C2CrLiO6 (R-3) was studied in r2SCAN+U (on a learned potential's structures, which DFT didn't relax again where its forces were small, with any size correction from that potential's own relaxations), where its copper interstitial migration energy along the most favorable pathway equals 0.707 eV.